formula & space group & case & theory & d_max from S to its first coordination shell [Å] & volumetric change [%] \\
\hline
WS3 & Pbcn, No. 60 & pressure: 1 GPa & rev-vdW-DF2 & 2.337 & -3.931 \\